We ran r²SCAN on ordered Ga₀.₂₅Al₀.₇₅N in Pm and found that its isochoric specific heat at 298 K is 0.601 J/(g K).
When Mg₂AsN₃ in Cmc2₁ is calculated with r²SCAN, the isochoric specific heat at 298 K is 0.621 J/(g K).